PBEsol+DMFT run on LaFeSi2 (001) surface (Cmcm), 4.0 Å thick film finished: electronic specific-heat coefficient γ = 39.568 mJ/(mol K²)
PBEsol+DMFT run on V6NiP (P-3) finished: electronic specific-heat coefficient γ = 29.704 mJ/(mol K²)
PBEsol+DMFT run on Fe3PdB2 (Fmm2) finished: electronic specific-heat coefficient γ = 130.32 mJ/(mol K²)
PBEsol+DMFT run on HfRh (P4/mmm) finished: electronic specific-heat coefficient γ = 4.822 mJ/(mol K²) [observed: HfRh (phase not stated): Sommerfeld coefficient 2.5 mJ/(mol K²) (annealed 2 h at 1300 C, low-temperature specific heat)]
PBEsol+DMFT run on ScTi2B4 (Immm) finished: electronic specific-heat coefficient γ = 8.953 mJ/(mol K²)
PBEsol+DMFT run on Fe2PtAl3 (P4/mmm) finished: electronic specific-heat coefficient γ = 19.134 mJ/(mol K²)
PBEsol+DMFT run on LaRhGa3 (Fmm2) finished: electronic specific-heat coefficient γ = 7.425 mJ/(mol K²)
PBEsol+DMFT run on Co2Sn3 (R-3c) finished: electronic specific-heat coefficient γ = 16.185 mJ/(mol K²)